With DFT-r2SCAN, we obtain for Ca2N2Se (space group P-1) a ΔEf of -1.27 eV/atom.

Calculations on InMo3Se3 (space group No. 176) with HSE06+SOC yield an undoped conductivity σ along lattice vector a divided by scattering time τ at 300 K of 0.45 ×10¹⁸ per Ω m s, an undoped conductivity σ along lattice vector a divided by scattering time τ at 600 K of 0.42 ×10¹⁸ per Ω m s, an undoped conductivity σ along lattice vector a divided by scattering time τ at 900 K of 0.43 ×10¹⁸ per Ω m s, a c-axis electrical conductivity per relaxation time σ/τ of the undoped material at 300 K of 190 ×10¹⁸ per Ω m s, a c-axis electrical conductivity per relaxation time σ/τ of the undoped material at 600 K of 220 ×10¹⁸ per Ω m s and a c-axis electrical conductivity per relaxation time σ/τ of the undoped material at 900 K of 220 ×10¹⁸ per Ω m s.